DFT results

r2SCAN gives Nb$_3$FeN (space group Cmcm, #63) a NN Nb–N separation of 2.17 Å and a NN Nb–Fe separation of 2.54 Å.

r2SCAN gives Nb4W3Cr (space group P4/mmm) a NN Nb–Cr separation of 2.73 Å and a NN Nb–W separation of 2.78 Å.

r2SCAN predicts that Ca$_2$CoGa$_2$ (space group C2/m, #12) has a NN Co–Ga separation of 2.43 Å, a NN Ca–Ga separation of 3.03 Å and a NN Ca–Co separation of 3.08 Å.

r2SCAN gives Y$_4$Ir$_2$In$_5$ (space group P2/m, #10) a NN Y–Ir separation of 2.78 Å, a NN Ir–In separation of 2.86 Å and a shortest In–In distance of 2.97 Å.

r2SCAN gives YPt$_2$Ge (space group Pnma, #62) a NN Pt–Ge separation of 2.51 Å and a NN Y–Ge separation of 2.99 Å.

r2SCAN gives Hf$_2$Ni$_2$AlSb (space group I$\bar{4}$2d, #122) a NN Hf–Ni separation of 2.54 Å, a NN Ni–Al separation of 2.58 Å and a NN Ni–Sb separation of 2.60 Å.

r²SCAN+rVV10 gives Al$_2$Si$_2$O$_5$(OH)$_4$ (space group Cc, #9) a NN H–O separation of 0.96 Å, a NN Si–O separation of 1.61 Å and a NN Al–O separation of 1.86 Å.

r²SCAN+rVV10 predicts that CaNTe (space group P21/c) has a shortest N–N distance of 1.10 Å, a NN Ca–N separation of 2.72 Å and a NN Ca–Te separation of 3.13 Å.

r²SCAN+rVV10 gives KSmSe2 (space group R-3m) a NN Sm–Se separation of 2.93 Å and a NN K–Se separation of 3.28 Å.

r2SCAN predicts that Hf2V4Ga3C3 (space group C2/c) has a NN V–C separation of 2.00 Å, a NN Hf–C separation of 2.27 Å and a shortest Ga–Ga distance of 2.64 Å.

r2SCAN predicts that Ca$_2$MnN$_3$ (space group C2/c, #15) has a NN Mn–N separation of 1.73 Å and a NN Ca–N separation of 2.41 Å.

r2SCAN predicts that Gd3Al5O12 (space group Ia-3d) has a NN Al–O separation of 1.77 Å and a NN Gd–O separation of 2.34 Å.

r²SCAN+rVV10 gives CsK$_2$Te$_6$ (space group C2/m, #12) a shortest Te–Te distance of 2.88 Å, a NN K–Te separation of 3.55 Å and a NN Cs–Te separation of 3.80 Å.

r2SCAN predicts that Ni$_2$HfSb (space group P6$_3$/mmc, #194) has a shortest Ni–Ni distance of 2.53 Å, a NN Ni–Sb separation of 2.54 Å and a NN Ni–Hf separation of 2.72 Å.

r2SCAN gives HfZrTa$_2$Ge$_2$ (space group I4mm, #107) a shortest Ta–Ta distance of 2.73 Å, a NN Ta–Ge separation of 2.77 Å, a NN Zr–Ge separation of 2.79 Å and a NN Hf–Ge separation of 2.80 Å.

r²SCAN+rVV10 predicts that KLiTiTe$_3$ (space group P2$_1$/m, #11) has a NN Li–Te separation of 2.68 Å, a NN Ti–Te separation of 2.73 Å and a NN K–Te separation of 3.48 Å.